DFT results

URuB4(010) [Cmmm], 4.7 Å thick film
functional: HISS
remark: doubtful: it includes the strain energy of another functional's geometry
surface energy γ: 3.2 J/m2

La2Fe2P2N(110) [C2/m], 6.9 Å thick film
functional: GGA-PBEsol
surface energy γ: 1.5 J/m2